N12 predicts that MgCuInTe3 (magnesium copper indium telluride) in #8 has a volume of the unit cell (12 atoms) of 372.0 Å³ and a volume per atom of 31.00 Å³.
GGA-PBEsol gives Na2N2Cl in #12 a volume of the unit cell (10 atoms) of 167.1 Å³.
r2SCAN+SOC gives V3Ta2MoC6 in P4mm a volume of the unit cell (Z = 1) of 120.5 Å³.
SevenNet-l3i5 (machine-learned potential) predicts that Zn4GeSiO8 in #156 has a volume of the unit cell (14 atoms) of 160.0 Å³.
MACE-MPA-0 (machine-learned potential) predicts that Ti5TaSb2 in P-4m2 has a volume of the unit cell of 140.8 Å³, a number of formula units Z of 1 and a volume per atom of 17.61 Å³.
GGA-PBE predicts that Au5Sn in R32 has a volume of the unit cell (hexagonal axes) of 340.4 Å³ and a number of atoms in the cell of 18.
r2SCAN meta-GGA predicts that thiospinel CoNi2S4 has a volume of the unit cell (Z = 8) of 811.6 Å³.
DFT-LDA gives Pb3HgSTe3 in R3m a volume of the unit cell (hexagonal axes, Z = 3) of 688.3 Å³.